Calculated properties

compound  space group  theory  result
Pb₂SnMg₂Se₅  #107  DFT-PBEsol  unit cell volume (Z = 2) 506.1 Å³; volume per atom 25.30 Å³
Zn₂AlPTe₂  #36  DFT-r2SCAN  unit cell volume (Z = 4) 615.1 Å³